crystal, symmetry, functional, reflectance (450 nm) [%], reflectance (550 nm) [%], reflectance (633 nm) [%], reflectance (650 nm) [%]
La6SbAs3P2, C2/m, r2SCAN+rVV10, 33, 31, 33, 34
Sc5Mg2Pd2Au, P4/mbm, r²SCAN, 53, 55, 59, 59
Mo4Ti, R-3m, r²SCAN, 60, 61, 61, 62
Zn4Rh4La3, Immm, r²SCAN, 58, 60, 61, 61
AlNi3Mg2, R-3m, r²SCAN, 50, 57, 65, 66
TiVPt2, P4/mmm, r²SCAN, 55, 60, 64, 64
Sn2Ag2La, P4/nmm, r²SCAN, 52, 52, 54, 54
NaCl-type TmAs, -, r²SCAN, 35, 36, 38, 38